With r2SCAN meta-GGA, we obtain for Sr3Zn2In in P4/mmm an elastic stiffness C11 of 45.8 GPa, an elastic stiffness C12 of 18.2 GPa, an elastic stiffness C13 of 21.8 GPa, an elastic stiffness C33 of 46.7 GPa, an elastic stiffness C44 of 25.4 GPa and an elastic stiffness C66 of 24.8 GPa.
Calculations on ordered Mg0.5Zn0.5Te in Pna21 (evaluated at temperature T = 300 K) with r2SCAN+rVV10 yield a frequency ω at which the normalized cumulative κ_L reaches 50% of 29 cm-1 and a frequency ω at which the normalized cumulative κ_L reaches 90% of 66 cm-1.
Calculations on electron transport in Ca(HSeO3)2·H2O in P-1 with r2SCAN + SOC yield a maximum power factor divided by relaxation time at 300 K of 7.2 ×10¹⁰ W/(m K² s), a maximum power factor divided by relaxation time at 600 K of 13 ×10¹⁰ W/(m K² s) and a maximum power factor divided by relaxation time at 900 K of 14 ×10¹⁰ W/(m K² s).
Calculations on Mg3GeTe in R3m (carriers: holes, per-atom: 0.1) with r2SCAN meta-GGA yield a r2SCAN-calculated critical temperature for superconductivity at a hole doping level of 0.1 per atom of 0.0 K, a r2SCAN-based critical temperature for superconductivity in anisotropic theory under p-type doping of 0.1 holes per atom of 0.0 K, a λ (r2SCAN, 0.1 holes/atom) of 0.30 and a r2SCAN logarithmically averaged phonon energy ħω_log at a doping of 0.1 holes per atom of 13.7 meV.
With r2SCAN+rVV10, we obtain for Sb3AsS6 in Pmc21 a G-modulus of 17 GPa and a Young's modulus (Y) of 41 GPa.
With r2SCAN meta-GGA, we obtain for the Al 2p core level of CaCu2Al2 in I4/mmm (reference: aluminium, in space group 225) a core-electron binding energy (CEBE) measured from the Fermi level of 71.82 eV, a core-electron binding energy shift (ΔCEBE) of -0.88 eV, an initial-state shift of -0.85 eV and a final-state part of the XPS binding energy shift of -0.03 eV.
With r2SCAN meta-GGA, we obtain for Zr2Au3Al4 in Cmce a DOS(E_F) of 0.29 per eV per atom.
With r2SCAN meta-GGA, we obtain for SrYGa4 in F-43m a mass per unit volume of 6.058 g cm⁻³, a mean nearest-neighbour distance of 2.960 angstrom, a unit cell dimension a of 7.934 angstrom and a mean separation ⟨d⟩ between gallium and its 6 closest neighbors of 2.805 angstrom.
Calculations on NiC in P-3m1 with r2SCAN+rVV10 yield a mass per unit volume of 6.22 g cm⁻³, a decomposition energy ΔE_d (compound minus competing phases) of 33 meV/atom, a cohesion energy of 6.28 eV/atom and a Fermi-level density of states of 0.56 per eV per atom.
With r2SCAN with HSE06 band edges, we obtain for nitrogen substituting for oxygen in InVO4-V (Wyckoff site 4g, x = 0.25, y = 0.12, z = 0.61, growth conditions minimizing the defect's E_form) a defect formation energy E^f for a mid-gap Fermi level of 3.35 eV.
Calculations on ordered Si0.25Sn0.75O2 in C2/m with DFT (PBEsol) (remark: without LO-TO splitting) yield a highest Γ-point phonon frequency of 775 cm-1.
Calculations on Mg on Y's site in Y4Zr3O12 in P-1 (site 2i at 0.3 0.13 0.61) with r2SCAN with HSE06 band edges (remark: further charges may be stable) yield a no. of unpaired e⁻ (charge +2) of 1, a no. of unpaired e⁻ (charge 0) of 1 and a no. of unpaired e⁻ (charge -1) of 0.00.
Calculations on a native selenium interstitial in LaCuSe2 in P21/c (defect formation energy minimized over growth conditions) with r2SCAN with HSE06 band edges (remark: further charges may be stable) yield a defect formation energy of the +2 charge state for E_F at the valence band edge of 2.46 eV, a defect formation energy of the +1 charge state for E_F at the valence band edge of 1.82 eV, a defect formation energy of the 0 charge state for E_F at the valence band edge of 1.53 eV and a defect formation energy of the -2 charge state for E_F at the valence band edge of 4.42 eV.
With HSEsol, we obtain for the neutral phosphorus vacancy (next to 4 In) in In3GaP3As in P3m1 (32-atom simulation cell) a calculated E_gap (HOMO-LUMO) of 0.000 eV.
Calculations on TiNiPtAl in F-43m with r2SCAN meta-GGA yield an ε′(633 nm) of 12 and an absorptive part ε_2 of the complex permittivity for 633 nm light of 14.
With r2SCAN with HSE06 band edges, we obtain for N on O's site in CaTiSiO5 in C2/c (site 8f at 0.1 0.21 0.62) (remark: further charges may be stable) an E(+2/+3) - E_VBM of 1.17 eV, an E_CBM - E(+2/+3) of 3.52 eV, an E(-1/+2) - E_VBM of 2.04 eV and an E_CBM - E(-1/+2) of 2.65 eV.
Calculations on Ga7P2As3Sb2 in Cm (at a pressure of 2 GPa) with HSE06 hybrid DFT yield a calculated band gap E_g of 1.09 eV.
With MACE-MPA-0 (machine-learned potential), we obtain for MgBeAsH in P3m1 a bulk modulus B_0 of 65 GPa.
With rigid-ion Morse (force field), we obtain for ramsdellite-type TiO2 (at a pressure of 5 GPa) a minimum optical phonon frequency ω_min at the Γ point (imaginary modes negative) of 71.65 cm-1.
Calculations on CoNi2Ga in P4/mmm (-1% biaxial strain parallel to (001)) with TM yield a DOS within ~0.2 eV of E_F of 0.801 states/eV per atom, an average Fermi velocity of 2.241 10⁵ m/s, a spin polarization ratio near the Fermi energy of -73.15 %, a largest on-site spin moment of 1.534 μ_B, a strain energy of 1.850 meV/atom and an average in-plane stress (tensile positive) of -2.246 GPa.
With r2SCAN meta-GGA, we obtain for CsClO3 in R3m an elastic stiffness C11 of 35.7 GPa, an elastic stiffness C12 of 12.3 GPa, an elastic stiffness C13 of 12.0 GPa, an elastic stiffness C33 of 21.8 GPa, an elastic stiffness C44 of 9.8 GPa and an elastic stiffness C14 of -2.0 GPa.
Calculations on MnFe2Pt in R-3m with MACE-MPA-0 (machine-learned potential) (remark: not the ground state) yield an E_f of 0.05 eV/atom.
Calculations on NaCoC in Cmce (double counting: fixed, kelvin: 600) with r2SCAN+DMFT at 600 K with a fixed double counting yield a proportion of states on the magnetic ions at the poorer edge of the DMFT band gap, defined as 0 if the gap is absent or set by a broad band of 0.00 %.
Calculations on mobile holes (h⁺) in BeZnSn2As4 in I-4 with r2SCAN + SOC (remark: The undoped crystal's own electrons and holes change the coefficient by 10 μV/K or more up to 10¹⁸ per cm³ at 900 K, and the second set's often at heavier doping and lower temperature too. Those values hang on the gap, and on giving electrons and holes the same relaxation time. r2SCAN usually makes a gap too narrow. HSE06 gives these bands a gap of 1.09 eV) yield a S (900 K, doping 1e+18 cm⁻³) of 363 uV/K, a S (900 K, doping 1e+19 cm⁻³) of 417 uV/K, a S (900 K, doping 1e+20 cm⁻³) of 237 uV/K and a S (900 K, doping 1e+21 cm⁻³) of 103 uV/K.